B2O3 (Fdd2), gap: HSE06, wavelength: 589, thickness: 500
functional: r2SCAN with independent particles and HSE06's gap, at 589 nm
n at 589 nm (for ħω < direct E_g): 1.56
Δn at 589 nm (for hν < direct E_g): 0.144

TcNbO₄ (P4̄2₁m)
functional: r2SCAN meta-GGA
theoretical density: 6.25 g/cm³
signed distance to the hull of all other phases (positive above): 0 meV/atom
cohesive energy of the solid: 6.32 eV per atom

ordered Sc₀.₅Al₀.₅N (P4/mmm), -0.5% uniaxial strain parallel to [110]
functional: DFT (PBEsol)
Hill-averaged Poisson ratio: 0.190
polycrystalline longitudinal sound velocity: 10.57 km/s
aggregate shear-wave velocity V_S: 6.544 km/s
θ_D from elastic constants: 1001 K

AlGa₂InP₄ (010) (Cm), 9.9 Å slab
functional: PBE+D3(BJ)
E_vac − E_CBM: 4.29 eV